With r²SCAN+rVV10, we obtain for monoclinic BiAtBr4 (C2/c) a hull distance of 51 meV per atom, a crystallographic density D_x of 5.18 g/cc and a ΔE_f with SOC of -0.492 eV/atom.